{"formula": "TiRu2Al", "sg": "P4/mmm", "xc": "PBEsol", "unit cell volume [Å³]": 54.64, "number of atoms in the cell": 4}
{"formula": "GdPdAs", "sg": "P6₃mc", "xc": "r²SCAN", "unit cell volume [Å³]": 122.2, "number of formula units Z": 2}
{"formula": "Mg₂Ga₂S₅", "sg": "P3̄m1", "xc": "r2SCAN+D3(BJ)", "unit cell volume (9 atoms) [Å³]": 178.5}
{"formula": "Au₂PdSn₄", "sg": "R3̄m", "xc": "r²SCAN", "unit cell volume (hexagonal axes) [Å³]": 483.1, "number of atoms in the cell": 21}
{"formula": "Mg₆IrIn₂", "sg": "P6̄2m", "xc": "r²SCAN", "unit cell volume [Å³]": 185.8, "number of atoms in the cell": 9, "volume per atom [Å³]": 20.64}
{"formula": "Nb₂CBr₂", "sg": "R3̄m", "xc": "r2SCAN+rVV10", "unit cell volume (hexagonal axes) [Å³]": 280.8, "number of atoms in the cell": 15}
{"formula": "calcium titanium oxide", "sg": "Amm2", "xc": "PBE", "unit cell volume [Å³]": 120.0, "number of atoms in the cell": 10, "volume per atom [Å³]": 12.00}
{"formula": "Zr₂Ti₂Ru₃N₇", "sg": "R3m", "xc": "r²SCAN", "unit cell volume (hexagonal axes) [Å³]": 434.8, "number of formula units Z": 3}
{"formula": "hafnium zirconate", "sg": "Pmmn", "xc": "LDA", "unit cell volume (12 atoms) [Å³]": 128.0, "volume per atom [Å³]": 10.67}
{"formula": "Sc₃CuS₃TeSe", "sg": "P6̄", "xc": "MACE-MPA-0 (machine-learned potential)", "unit cell volume [Å³]": 281.8, "number of atoms in the cell": 9, "volume per atom [Å³]": 31.31}
{"formula": "Zr₂TiSe₂", "sg": "I4/mmm", "xc": "r2SCAN+rVV10", "unit cell volume (10 atoms) [Å³]": 207.6}
{"formula": "LiCuS", "sg": "P6₃/mmc", "xc": "HSE06", "unit cell volume (6 atoms) [Å³]": 89.07, "volume per atom [Å³]": 14.85}